First-principles data

[r2SCAN] Ca2Zn7F18 (P-1): C24 = -6.8 GPa, C25 = 6.3 GPa, C26 = -8.1 GPa, C34 = 2.1 GPa, C35 = -1.8 GPa, C36 = -6.2 GPa
[r2SCAN] HfZn3Ga3 (R-3m): C11 = 188 GPa, C12 = 59.6 GPa, C13 = 37.9 GPa, C33 = 155 GPa, C44 = 38.4 GPa, C14 = 11.3 GPa